Calculated properties

DFT-HSE06 gives the (010) face of monoclinic ordered Mg$_{0.5}$Cd$_{0.5}$S$_{0.75}$Se$_{0.25}$ (#8) (8.2 Å slab) a surface electron affinity of 3.45 eV.

DFT-HSE06 gives the (10$\bar{1}$0) face of hexagonal potassium pyrophosphate (#194) (terminated by half a plane of K, with 4 O beneath, from the bulk band edges) a surface electron affinity of -0.31 eV.

DFT-HSE06 predicts that the (010) face of triclinic silver dimolybdate (O-terminated, with O and Ag beneath, from the bulk band edges) has a surface electron affinity of 4.96 eV.

DFT-r2SCAN predicts that the (10$\bar{1}$) face of monoclinic Ir$_{3}$Si$_{5}$ (#14) (terminated by 4 Si, with Ir beneath, from the bulk band edges) has a surface electron affinity of 3.97 eV.

r2SCAN+rVV10 gives the (0001) face of hexagonal GST124 (Te-terminated, with Sb beneath, from the bulk band edges) a surface electron affinity of 4.25 eV.

DFT-HSE06 predicts that the (110) face of orthorhombic cobalt chromate (#63) (13.4 Å slab) has a surface electron affinity of 4.01 eV.

DFT-HSE06 gives the (101) face of orthorhombic SnTiS$_{3}$ (#62) (Sn-terminated, with S and S beneath, from the bulk band edges) a surface electron affinity of 4.13 eV.

r2SCAN+rVV10 predicts that the (01$\bar{1}$11) face of skippenite (Bi$_{2}$TeSe$_{2}$) (Se-terminated, with Bi and Te beneath, from the bulk band edges) has a surface electron affinity of 4.32 eV.

DFT-r2SCAN gives the (001) surface of Ag2BeSiS4 (I-4) (ending in half a plane of AgBe over 2 S, from the bulk band edges) a surface electron affinity of 3.74 eV.

DFT-r2SCAN predicts that the (110) face of tetragonal Cu$_{2}$Ca$_{4}$BaN$_{4}$ (#130) (terminated by half a plane of Ba, with CuN$_{2}$ beneath, from the bulk band edges) has a surface electron affinity of 1.63 eV.

DFT-HSE06 gives the (20$\bar{1}$) face of monoclinic TiZr$_{2}$Se$_{6}$ (#12) (terminated by 3 Se, with Zr$_{2}$Ti beneath, from the bulk band edges) a surface electron affinity of 5.25 eV.

r2SCAN+rVV10 gives the (0001) face of hexagonal indium monotelluride (#194) (Te-terminated, with In beneath, from the bulk band edges) a surface electron affinity of 4.22 eV.

DFT-HSE06 gives the (010) face of orthorhombic CsOH·2H$_{2}$O (#29) (O-terminated, with H beneath, from the bulk band edges) a surface electron affinity of 0.36 eV.

DFT-r2SCAN gives the (01$\bar{1}$) face of triclinic Sn$_{3}$In$_{4}$O$_{12}$ (#1) (terminated by 2 O, with O, O and O beneath, from the bulk band edges) a surface electron affinity of 5.54 eV.

r2SCAN+rVV10 gives the (105) surface of Ag3InAl2Se6 (I-4) (ending in Ag over Se and Ag, from the bulk band edges) a surface electron affinity of 4.56 eV.

HISS gives the (001) surface of LiPoO2Br (P21/m) (7.2 Å film) a surface electron affinity of 3.76 eV.

DFT-r2SCAN predicts that the (111) face of monoclinic Zn$_{2}$Sr$_{2}$As$_{3}$ (#12) (Sr-terminated, with Zn beneath, from the bulk band edges) has a surface electron affinity of 2.53 eV.

DFT-r2SCAN predicts that the (001) surface of HgP2 (P43212) (14.7 Å film) has a surface electron affinity of 3.42 eV.

DFT-r2SCAN gives the (110) face of monoclinic SrSiN$_{2}$ (#14) (N-terminated, with Si, N and Sr beneath, from the bulk band edges) a surface electron affinity of 0.96 eV.

DFT-PBEsol predicts that the (001) face of monoclinic Pb$_{2}$HgBr$_{4}$ (#12) (7.2 Å slab) has a surface electron affinity of 4.65 eV.

r2SCAN+rVV10 gives the (110) face of tetragonal ordered Mg$_{0.25}$Cd$_{0.5}$Zn$_{0.25}$Se (#82) (Se-terminated, with MgCd beneath, from the bulk band edges) a surface electron affinity of 4.33 eV.

DFT-r2SCAN predicts that the (100) face of monoclinic Tl$_{2}$Na$_{3}$Br$_{5}$ (#12) (12.6 Å slab) has a surface electron affinity of 2.66 eV.

DFT-HSE06 gives the (010) face of orthorhombic selenium dioxide (#19) (Se-terminated, with O beneath, from the bulk band edges) a surface electron affinity of 2.77 eV.

DFT-HSE06 gives the (11$\bar{1}$) face of monoclinic SnLi$_{2}$Se$_{3}$ (#9) (terminated by half a plane of Se, with 2 Li beneath, from the bulk band edges) a surface electron affinity of 3.89 eV.

r2SCAN+rVV10 predicts that the (101) surface of InAl2As3 (Cc) (ending in As over InAl2As, from the bulk band edges) has a surface electron affinity of 3.69 eV.

DFT-HSE06 predicts that the (10-10) surface of Zn2Mo3O8 (P63mc) (ending in half a plane of O over O, from the bulk band edges) has a surface electron affinity of 3.43 eV. When Zn2Mo3O8 (P63mc) is measured, the surface electron affinity is 4.4 eV (polycrystalline film, from UPS valence band edge and optical gap).

r2SCAN+U gives the (100) face of double perovskite barium nickel tungstate (O-terminated, with 2 Ba beneath, from the bulk band edges) a surface electron affinity of 0.55 eV.

DFT-r2SCAN predicts that the (11$\bar{2}$0) face of rhombohedral ordered Cd$_{0.8}$Zn$_{0.2}$O (#160) (Cd$_{4}$ZnO$_{5}$-terminated, with Cd$_{4}$ZnO$_{5}$ beneath, from the bulk band edges) has a surface electron affinity of 5.60 eV.

DFT-HSE06 predicts that the (100) face of arsenopyrite-type RuSbTe (Te-terminated, with Ru beneath, from the bulk band edges) has a surface electron affinity of 4.75 eV.

DFT-HSE06 gives the (111) surface of MnV4Se8 (F-43m) (ending in Mn over Se, from the bulk band edges) a surface electron affinity of 5.19 eV.

r2SCAN+U gives the (021) face of monoclinic NiCu$_{2}$O$_{4}$ (#15) (terminated by half a plane of O, with half a plane of Cu, half a plane of O and O beneath, from the bulk band edges) a surface electron affinity of 6.33 eV.

HISS gives the (100) face of orthorhombic CdMg$_{2}$S$_{2}$Se (#36) (12.3 Å slab) a surface electron affinity of 3.16 eV.